First-principles data

r²SCAN predicts that monoclinic Y4Rh4Ga in C2/m, monoclinic has a states at the Fermi level per eV per atom of its element (Y 4d) of 0.57, a states at the Fermi level per eV per atom of its element (Rh 4d) of 0.32, a states at the Fermi level per eV per atom of its element (Ga 4s) of 0.056 and a states at the Fermi level per eV per atom of its element (Ga 4p) of 0.31.
r²SCAN gives orthorhombic Ta5Ru6Ga in Immm, orthorhombic a field gradient Vzz (Ga) of -1.23 ×10²¹ V/m², a field gradient's asymmetry (Ga) of 0.79, a quadrupole coupling size (Ga) of 5.07 MHz and a highest NQR line (Ga) of 2.79 MHz.
Meep, on r²SCAN gives Mo3Si4 in I4/mmm (gap: HSE06) a mask's difference in best focus between two pitches of 5.3 nm and a contrast of the mask's dense lines of 93.8 %.
r²SCAN gives tetragonal LaFe12 in I4/mmm, tetragonal a plasma frequency of 3.67 eV, a rms Fermi velocity of 3.22 ×10⁵ m/s, a resistivity times mean free path of 15.0 ×10⁻¹⁶ Ω m², a lowest plasma frequency of 3.38 eV, a highest plasma frequency of 4.18 eV and a resistivity times mean free path along best axis of 11.3 ×10⁻¹⁶ Ω m².
r²SCAN+U predicts that monoclinic Fe2O(PO4) in C2/c, monoclinic has a bulk modulus of 166 GPa.
DFT-LDA predicts that Zr5Zn4Ga in P4/mmm has a density of states within about 0.2 eV of the Fermi level of 0.654 states/eV per atom.
PET-MAD-S 1.6 (machine-learned potential) gives monoclinic Ba3Sr3AsP2Br3 in Cm, monoclinic a volume of 35.1 Å³/atom.
r²SCAN+rVV10 predicts that Si21.1Al8.9Zr3.7B3.3O52.9N10.1 glass (remark: a learned potential made the glass) has a harmonic heat capacity (100 K) of 0.234 J/(g K), a harmonic heat capacity (150 K) of 0.378 J/(g K), a harmonic heat capacity (200 K) of 0.501 J/(g K), a harmonic heat capacity (250 K) of 0.604 J/(g K), a harmonic heat capacity (300 K) of 0.690 J/(g K) and a harmonic heat capacity (400 K) of 0.817 J/(g K).